DFT results

We ran r2SCAN+rVV10 on K8SnP4 in Fd-3m and found that its energy above hull is 0.0 meV/atom, its cohesive energy is 2.41 eV/atom, its density is 2.17 g/cm³ and its formation energy with spin-orbit coupling is -0.483 eV/atom.
When AgCNH₂S₂ in I4̄2d is calculated with r²SCAN, the energy above hull is 76 meV/atom, the cohesive energy is 3.80 eV/atom and the density is 3.40 g/cm³.
We ran r²SCAN on Li2Ca3PuO6 in C2/m and found that its energy above hull is 65 meV/atom, its cohesive energy is 5.41 eV/atom, its density is 5.11 g/cm³ and its formation energy with spin-orbit coupling is -2.950 eV/atom.
When C₈H₃₀N₄O₁₂P₄ in P1̄ is calculated with r2SCAN+rVV10, the energy above hull is 79 meV/atom, the cohesive energy is 4.26 eV/atom and the density is 1.86 g/cm³.
We ran r2SCAN+rVV10 on Nd1 Rb2 Se4 Y1 in P2/m (remark: 4f levels left out) and found that its energy above hull is 4 meV/atom and its density is 4.79 g/cm³.
When NbAt4 in C2/m is calculated with r2SCAN+rVV10 (remark: One compound that might be among its lowest competing phases, Nb6At11 (structure by analogy, space group Pccn, with 68 atoms in its primitive cell), went uncalculated, so the energy above the hull may be too low), the energy above hull is 0.0 meV/atom.
We ran r2SCAN+rVV10 on (C₁₂H₁₄N₂)Br₂ in P1̄ and found that its energy above hull is 214 meV/atom, its cohesive energy is 4.68 eV/atom and its density is 1.83 g/cm³.
When F4 In1 in C2/m is calculated with r2SCAN+rVV10, the energy above hull is 114 meV/atom, the cohesive energy is 3.42 eV/atom and the density is 4.06 g/cm³.
We ran r2SCAN+rVV10 on Cl9 Fr3 Sb2 in P3̄m1 and found that its energy above hull is 0.0 meV/atom, its density is 4.43 g/cm³ and its formation energy with spin-orbit coupling is -1.689 eV/atom.
When layered perovskite RbLaNb₂O₇ in Imma is calculated with r²SCAN, the energy above hull is 11 meV/atom, the cohesive energy is 6.50 eV/atom and the density is 5.16 g/cm³.
When LiYNiGe in F-43m is calculated with r²SCAN, the energy above hull is 82 meV/atom, the cohesive energy is 4.13 eV/atom and the density is 6.12 g/cm³.
We ran r²SCAN on Zn2GeSiP4 in I-4 and found that its energy above hull is 0.0 meV/atom, its cohesive energy is 3.48 eV/atom and its density is 3.80 g/cm³.